DFT results

Within r2SCAN, SnCrCuS₄ [Imma] is found to have a bulk modulus of 88 GPa.
Cd₄La₃CaSi₄ [C2/m] was studied in MACE-MPA-0 (machine-learned potential), where its bulk modulus equals 55 GPa.
Cu4Zr2Se5S [Cm] was studied in PBEsol, where its bulk modulus equals 58 GPa.
Within r²SCAN+rVV10, Ir₃S₈ [R-3] is found to have a bulk modulus of 128 GPa.
SnAu₂Y₂ [P4₂/mnm] was studied in r2SCAN, where its bulk modulus equals 86 GPa.
RbAuTe [P63/mmc] was studied in r²SCAN+rVV10, where its bulk modulus equals 34 GPa.
Within r2SCAN, Ta₅Ba₂O₉ [P4/mmm] is found to have a bulk modulus of 207 GPa.
Within r²SCAN+rVV10, LaBa₄Se₅ [I4/mmm] is found to have a bulk modulus of 46 GPa.
Ba₂H₃I [P-3m1] was studied in r2SCAN, where its bulk modulus equals 29 GPa.
Ba₆Te₅S [C2/m] was studied in r²SCAN+rVV10, where its bulk modulus equals 34 GPa.
CaCdSe2 [P-4m2] was studied in r²SCAN+rVV10, where its bulk modulus equals 44 GPa.
Within MACE-MPA-0 (machine-learned potential), Sn₁₀Au₄Ni [R-3m] is found to have a bulk modulus of 70 GPa.
LiKSO₄ [F-43m] was studied in MACE-MPA-0 (machine-learned potential), where its bulk modulus equals 45 GPa.
Ba6PtAgIn [P312] was studied in r2SCAN, where its bulk modulus equals 16 GPa.
Within LDA, HgCaBr₂ [R-3m] is found to have a bulk modulus of 16 GPa.
Experiment gives Cu4YBa2O8 (Cmmm) a bulk modulus of 106 GPa (Birch equation fit to low-pressure data, with B'=39, neutron diffraction under pressure). Within r2SCAN, Y-124 (Cu₄YBa₂O₈) is found to have a bulk modulus of 119 GPa.
yavapaiite-type BaMoP₂O₈ was studied in r2SCAN, where its bulk modulus equals 67 GPa.
Within r2SCAN, TiRhMnSe₄ [Cm] is found to have a bulk modulus of 68 GPa.
Within GFN1-xTB (tight binding), CdPb4Te5 [I4/mmm] is found to have a bulk modulus of 80 GPa.
Within SevenNet-l3i5+D3(BJ) (machine-learned potential), AlGaHgTeS₂Se [P1] is found to have a bulk modulus of 38 GPa.
Ni2MnTe2 [P-3m1] was studied in r2SCAN, where its bulk modulus equals 74 GPa.
AuNi₂CoN [P4/mmm] was studied in r2SCAN, where its bulk modulus equals 216 GPa.
SnGa₂Pt₂ [P-3m1] was studied in PET-OMat-S (machine-learned potential), where its bulk modulus equals 117 GPa.
Measurements on MnS (Fm-3m) find a bulk modulus of 72 GPa. zincblende MnS was studied in r2SCAN, where its bulk modulus equals 60 GPa.